Simulation summary

r2SCAN+rVV10 predicts that monoclinic La5Se6Y [No. 12] has a mean interband ε″ (800–2500 nm) of 4.2. r²SCAN predicts that hexagonal Al6La2Zn3 [No. 189] has a mean interband ε″ (800–2500 nm) of 24. r²SCAN predicts that orthorhombic Au3Zn4 [No. 71] has a mean interband ε″ (800–2500 nm) of 41. r²SCAN predicts that hexagonal Cu2In3Sr [No. 191] has a mean interband ε″ (800–2500 nm) of 33.